We ran r2SCAN+rVV10 shifted to the HSE06 gap on Ba2LaGaSe5 [P-1, no. 2] and found that its refractive index for 589 nm light polarised at an angle of 31° to the a-axis is 2.53, its n(589 nm) at 46° from c is 2.54 and its n_b(589 nm) is 2.59.

When TiV(PO4)3 [R3c, no. 161] is calculated with r2SCAN shifted to the HSE06 gap, the refractive index perpendicular to the c axis at 589 nm is 2.30 and the refractive index n_c at 589 nm is 2.20.

We ran r2SCAN shifted to the HSE06 gap on K2ZrH6 [Ama2, no. 40] and found that its refractive index at 589 nm for light polarized along a is 2.01, its n_b(589 nm) is 1.90 and its refractive index n_c at 589 nm is 1.91.

When KNbH2Cl8 [P-1, no. 2] is calculated with r2SCAN+rVV10 shifted to the HSE06 gap, the n(589 nm) at 34° from c is 1.94, the real part of the refractive index at 589 nm with the electric field 47° off the b axis is 2.01 and the refractive index for 589 nm light polarised at an angle of 34° to the a-axis is 2.05.

When Ba4BiAsO [I4mm, no. 107] is calculated with r2SCAN+rVV10 shifted to the HSE06 gap, the refractive index perpendicular to the c axis at 589 nm is 3.33 and the refractive index n_c at 589 nm is 3.73.

We ran r2SCAN shifted to the HSE06 gap on LiNpF4 [C2/c, no. 15] and found that its refractive index for 589 nm light polarised at an angle of 4° to the a-axis is 1.56, its n(589 nm) nearly ⊥ ab is 1.58 and its principal refractive index at 589 nm approximately along b* is 1.60.

We ran r2SCAN shifted to the HSE06 gap on Sr2CuPoO6 [I4/m, no. 87] and found that its refractive index perpendicular to the c axis at 589 nm is 2.77 and its refractive index n_c at 589 nm is 1.20.

When C22H28K2O14 [P-1, no. 2] is calculated with r2SCAN+rVV10 shifted to the HSE06 gap, the n(589 nm) at 35° from c is 1.60, the refractive index for 589 nm light polarised at an angle of 54° to the a-axis is 1.77 and the real part of the refractive index at 589 nm with the electric field 23° off the b axis is 1.86.